Computed values

r²SCAN+rVV10 predicts that glassy Si0.63Ti0.25B0.12Ox (remark: a learned potential made the glass) has a harmonic heat capacity (500 K) of 0.938 J/(g K) and a harmonic heat capacity (600 K) of 0.997 J/(g K).
r²SCAN+rVV10 predicts that glassy La0.52Hf0.48Ox (remark: a learned potential made the glass) has a harmonic heat capacity (100 K) of 0.142 J/(g K), a harmonic heat capacity (150 K) of 0.202 J/(g K), a harmonic heat capacity (200 K) of 0.245 J/(g K), a harmonic heat capacity (250 K) of 0.276 J/(g K), a harmonic heat capacity (300 K) of 0.297 J/(g K) and a harmonic heat capacity (400 K) of 0.323 J/(g K).